DFT results

## Ag2SnSe2S (Cmc21)
HSE results
calculated least direct gap: 0.88 eV
calculated band gap with spin-orbit coupling: 0.80 eV
calculated least direct gap with spin-orbit coupling: 0.83 eV

## LaNiIr2Al4 (#166)
r²SCAN results
nearest neighbours (Ni–Al): 2.42 Å
nearest neighbours (Ir–Al): 2.53 Å
nearest neighbours (La–Al): 3.19 Å